Within r2SCAN+rVV10, ordered MnSe$_{0.75}$S$_{0.25}$ (Pmm2) is found to have a total magnetic moment per atom of 0.00 μ_B/atom.
Within DFT (LDA), YScIn$_4$As$_5$N (P3m1) (remark: doubtful: it includes the strain energy of another functional's geometry) is found to have a heat of formation of -0.34 eV atom⁻¹.
Within DFT-r2SCAN, Li2MnN2 (P-3m1) is found to have a maximum spin magnetic moment on a single atom of 2.679 μB.
Within DFT-PBE, VAlO$_3$ (R32) is found to have a calculated density of 4.42 g cm⁻³, a cohesive energy of the solid of 6.19 eV atom⁻¹ and a density of states at the Fermi level of 0.66 per eV per atom.
YNi4As2 (P42/mnm) was studied in r2SCAN+rVV10, from the Fermi surface, where its mean plasma frequency equals 2.81 eV.
AlIn$_2$NAs$_2$ (I-4m2) was studied in DFT-PBEsol (remark: without LO-TO splitting), where its ω$_{max}$(Γ) equals 419 cm^-1.
Ta$_3$Cr$_2$AlO$_{12}$ (I4$_1$md) was studied in r2SCAN+U, where its largest altermagnetic splitting between spin-up and spin-down bands equals 0.23 eV, its mean altermagnetic band splitting equals 0.059 eV and its E(lowest non-altermagnetic order) − E(lowest altermagnetic order) equals 2.4 meV per magnetic atom.
Within DFT-r2SCAN, Fe$_2$Sc$_2$Ge$_2$C (C2/m) is found to have a spin polarization P of the electric current (P < 0 for minority spin) of 0.0 %, a smallest unscreened plasma frequency for any polarisation direction of 1.86 eV, a free-carrier plasma frequency along the direction where it is highest of 3.05 eV, a ρλ product of 26.2 10⁻¹⁶ Ω m², a product of bulk resistivity and mean free path along the most favourable axis of 18.3 10⁻¹⁶ Ω m² and a ρ × λ (worst-case axis) of 43.3 10⁻¹⁶ Ω m².